First-principles data

r2SCAN+rVV10 predicts that PtSi(101) on a HfSiO₄(101) substrate (remark: this method failed a lab check: work of separation) has a W_sep of 1.18 J/m².

DFT (r2SCAN) gives Li₂NdSe₄Tm in P2/m a cell volume per atom of 23.7 A^3/atom.

r2SCAN+U gives F₅Ni₃O in P1 a m_h* along [11̄0] of 3.4 m₀, a m_h at 14° to [001] of 18 m₀ and a hole effective mass at 20° from [110] of 32 m₀.

DFT (r2SCAN) predicts that AlLa₂Ru₂ in Immm has a Ru quadrupolar coupling magnitude of 143 MHz, a maximum ruthenium nuclear quadrupole resonance (NQR) frequency of 40.8 MHz, a principal EFG component V_zz at the Al site of 4.25 ×10²¹ V/m², an EFG asymmetry parameter η at the Al site of 0.40, an Al quadrupolar coupling magnitude of 15.1 MHz and a maximum aluminum nuclear quadrupole resonance (NQR) frequency of 4.39 MHz.